First-principles data

compound, symmetry, case, method, maximum distance from Fe to its first-shell neighbors [Å], relative change in the (001) interplanar spacing [%]
Ti12FeCo3, #12, "biaxial ε_∥ = -2%, (001) plane", r²SCAN, 2.727, 1.903